Computed values

- triclinic lithium rhodium oxide (Li$_4$RhO$_4$) (space group P-1): r²SCAN average Bader volume per Li atom 3.1 Å³, average Bader volume per Rh atom 11.3 Å³, average Bader volume per O atom 16.8 Å³
- triclinic lutetium iron chromium oxide (LuFe$_2$CrO$_6$) (space group P1): r2SCAN+U formation energy from the elements -2.41 eV per atom